Crystal	Symmetry	Functional	Total spin moment [μB/formula unit]
tetragonal Fe3Ni2	#123	r2SCAN	9.8